First-principles data

Ca2Ir2Ga3 [No. 12] by r2SCAN → energy above the convex hull 12 meV/atom, cohesive energy (E_coh) 4.52 eV per atom, electronic DOS g(E_F) 0.39 per eV per atom, unenhanced Sommerfeld coefficient γ 6.51 mJ/(mol K²), crystal density 8.18 g/cm3, formation energy with SOC -0.663 eV per atom
BaCl2·2H2O [P21/c] by r2SCAN → S_vib(50 K) 24.3 J/(mol K), S_vib(100 K) 70.2 J/(mol K), S_vib(200 K) 144.0 J/(mol K), S_vib(298 K) 198.0 J/(mol K), S_vib(600 K) 309.6 J/(mol K), S_vib(1000 K) 400.5 J/(mol K) [measured: standard entropy 48.5 cal/(mol K) for BaCl2(H2O)2 (298 K)]